DFT results

At the OFR2 level, cubic V3Ta [Fm-3m] shows a volume of the unit cell (16 atoms) of 229.5 Å³.